DFT results

formula  symmetry  system  method  result
Ga3Sb3Ti10  P-62m  -  r2SCAN meta-GGA  computed electronic band gap Eg with SOC included 0.00 eV
Hf2Li6O7  C2/c  -  HSE06 hybrid DFT  computed electronic band gap 5.9 eV
tetragonal scheelite BiVO4  I41/a  Y substituting for V, 12.5% Y  HSE06 hybrid DFT  computed maximum bandgap in the neighbourhood of the Fermi energy 2.413 eV; computed energy separation between the highest filled and lowest empty states 2.413 eV
MnGaCr2Te6  R3  -  r²SCAN+rVV10  unsigned quadrupole coupling constant (QCC) of Ga 7.53 MHz; highest ν_NQR(Ga) 3.76 MHz
alpha-PTa3  -  (110) face, terminated by Ta over 2 Ta  r2SCAN meta-GGA  shift of the outer Ta atoms toward the vacuum, relative to the slab midplane -0.21 Å
InPt6Rh  C2/m  -  r2SCAN meta-GGA  saturation magnetic polarisation Js 0.18 T; DOS spin polarization at EF -12 %
Cd2HgSe4Zn  Cm  -  M11  computed electronic band gap 5.5 eV
Ag6F12Re  R-3  -  r2SCAN meta-GGA  ΔEf -1.6 eV per atom
Nb3TeI7  P3m1  Te vacancy  DD-RSH-CAM  ε(+/0) − Ev 0.43 eV; donor ionization energy (+/0) 0.91 eV; acceptor ionization energy (0/-) 1.28 eV; Ec − ε(0/-) 0.06 eV
CMoTa  C2/m  -  PBEsol+DMFT at 600 K with a fixed double counting, paramagnetic  DMFT bandgap Eg in the PM phase 0.0 eV; effective mass enhancement from dynamical mean-field theory 1.10; Sommerfeld parameter γ per f.u. in dynamical mean-field theory (DMFT) 2.9 mJ/(mol K²); maximum DMFT instantaneous local moment √⟨m_z²⟩ 1.74 Bohr magnetons; max. long-lived local moment mz (DMFT, PM phase) 0.10 Bohr magnetons
BeAl2Se4  P-42m  -  ensemble Monte Carlo (on r²SCAN's valleys corrected by HSE06)  (v_peak − vd(2E_peak))/v_peak for electrons 14 %; electron peak velocity v_peak 1.19 10⁷ cm/s; field required for 90% of maximum electron velocity 170 kV/cm; electron mobility parallel to the electric field (Monte Carlo) 150 cm²/(V s); average electron energy at 100 kV/cm 0.066 eV; electron ⟨v⟩ over the first 50 nm travelled at F = 100 kV/cm 0.82 10⁷ cm/s
F11OV3  P1  -  r²SCAN+U+rVV10  hole effective density of states (Nv) at room temperature 2e+21 cm^-3; spacing between the uppermost valence band and the next one of like spin 0.24 eV; energy spacing ΔE between the α- and β-spin valence-band tops 2.22 eV
GaB2NAs2  P3m1  -  PBE0  computed lowest direct bandgap 1.561 eV
Sr7Sn(BO3)6  R-3  -  r2SCAN meta-GGA  convex hull distance ΔE_hull 0.0 meV per atom; crystal binding energy relative to isolated atoms 6.21 eV per atom; theoretical density 4.34 g/cm^3; ΔEf with SOC -2.954 eV per atom
Rb2NdPuTe4  P2/m  -  r²SCAN+rVV10  me*[010] 6.0 m0; electron mass in a direction 7° away from the perpendicular to the b–c plane 41 m0
CaCd2Sb2 (10-11) [P-3m1] with a HfGeO4 (103) [I41/a] overlayer  -  -  r²SCAN+rVV10  work of interfacial separation 1.67 J m⁻²; shortest interfacial contact distance 2.18 Å; interfacial dipole energy 1.89 eV